formula & space group & theory & result \\
\hline
full-Heusler GaCo$_2$Zr & Fm$\bar{3}$m, No. 225 & r2SCAN & volume of the conventional unit cell (16 atoms) 219.7 Å³ \\
SnCaGeP$_2$ & R3m, No. 160 & r²SCAN+rVV10 & unit cell volume (hexagonal axes, Z = 3) 334.6 Å³; volume per atom 22.30 Å³ \\
AlGa$_2$As$_3$ & Imm2, No. 44 & PBEsol & unit cell volume 273.3 Å³; number of formula units Z 2 \\
AlIn$_3$As$_3$Sb & R3m, No. 160 & MS0 & cell volume (hexagonal axes) 688.4 Å³; number of formula units Z 3; volume per atom 28.68 Å³ \\
PdMn2O4 & Pbam & PBE+U & cell volume 157.1 Å³; number of atoms in the cell 14 \\
PdHfSi & Pnma, No. 62 & PET-MAD-S 1.6 (machine-learned potential) & volume of the conventional unit cell 192.3 Å³; number of atoms in the cell 12; volume per atom 16.02 Å³ \\
CuPt$_7$ & Fm$\bar{3}$m, No. 225 & r2SCAN & volume of the conventional unit cell (Z = 4) 475.8 Å³ \\
AuAg$_2$La$_6$C & P2$_1$/c, No. 14 & r2SCAN & conventional cell volume (20 atoms) 601.0 Å³ \\
GaSc$_3$O$_6$ & R$\bar{3}$, No. 148 & r2SCAN & conventional cell volume (hexagonal axes) 681.6 Å³; number of formula units Z 6; volume per atom 11.36 Å³ \\
AgBiW2O8 & I-4 & PBEsol & conventional cell volume 317.9 Å³; number of formula units Z 2 \\
Al$_3$PAs$_2$ & Imm2, No. 44 & GFN1-xTB (tight binding) & volume of the conventional unit cell 258.1 Å³; number of formula units Z 2 \\
Hf$_8$C$_5$ & R$\bar{3}$m, No. 166 & SCAN & unit-cell volume (hexagonal axes) 582.3 Å³; number of formula units Z 3; volume per atom 14.93 Å³ \\
Ba$_3$SeTe$_2$ & P$\bar{3}$m1, No. 164 & MS0 & volume of the conventional unit cell (Z = 1) 249.9 Å³ \\
Y$_2$AgNaS$_4$ & P2/m, No. 10 & r2SCAN & unit-cell volume (8 atoms) 176.1 Å³ \\
NiPt$_3$Si$_4$ & Cmc2$_1$, No. 36 & PBEsol & unit cell volume (Z = 4) 453.6 Å³ \\
hexagonal beta-CuCNS & - & optPBE-vdW & unit cell volume 141.8 Å³; number of atoms in the cell 8; volume per atom 17.72 Å³ \\